| compound | symmetry | method | result |
|---|---|---|---|
| Br4 Cs1 I1 | C2/c | r²SCAN+rVV10 | E_hull 0.0 meV per atom; cohesive energy 2.14 eV per atom; mass density 4.28 g/cc; spin-orbit-corrected formation energy per atom -0.780 eV per atom |
| ordered Rb0.8K0.2H | R-3m | optB88-vdW | volume per atom 25.4 Å^3/atom |
| Ga2TeSe2 | I41md | r²SCAN+SOC | intrinsic a-axis thermopower at 900 K -657 uV/K; thermoelectric power of the undoped crystal parallel to the c axis at 900 K -754 uV/K |
| CuRuO4 | Pnc2 | DFT-r2SCAN | bulk modulus 192 GPa |
| In1 Se3 Sn1 | P-31m | r²SCAN+rVV10 | elastic shear modulus 12.0 GPa; modulus of elasticity 31.7 GPa; Poisson coefficient 0.32; mass density 5.62 g/cc; B 24.6 GPa; A_U 11 |
| B2 Mo2 Ru5 Si1 | P4/mbm | DFT-r2SCAN | theoretical energy gap 0.00 eV |
| Mg9 Sr1 Zn2 | I41/amd | DFT-r2SCAN | elastic modulus c11 82.2 GPa; elastic modulus c12 20.2 GPa; elastic modulus c13 17.2 GPa; elastic modulus c33 82.7 GPa; elastic modulus c44 31.0 GPa; elastic modulus c66 30.2 GPa |
| Al2 Fe9 Nb1 | P4/mmm | DFT-r2SCAN | average atomic basin volume of niobium from Bader analysis 13.8 Å3; average atomic basin volume of iron from Bader analysis 13.4 Å3; average atomic basin volume of aluminum from Bader analysis 7.1 Å3 |
| Co1 Pt1 Si4 | R-3m | DFT-r2SCAN | elastic modulus c11 257 GPa; elastic modulus c12 122 GPa; elastic modulus c13 152 GPa; elastic modulus c33 252 GPa; elastic modulus c44 57.4 GPa; elastic modulus c14 -28.2 GPa |
| TaZnAl2 | I-4m2 | DFT-PBEsol | lowest zone-center optical phonon frequency (negative if imaginary) 134.3 cm⁻¹ |
| Mg1 S1 Se5 Zn5 | Pm | MACE-MPA-0+D3(BJ) (machine-learned potential) | lowest zone-center optical phonon frequency (negative if imaginary) 45.39 cm⁻¹ |
| N8 Nb3 Ti1 Zr3 | R-3m | DFT-r2SCAN | volume-normalised absorption cross-section of a small spherical particle in water over 400–700 nm 35 μm²/μm³; volume-normalised absorption cross-section of a small spherical particle in water over 700–1350 nm 3.9 μm²/μm³ |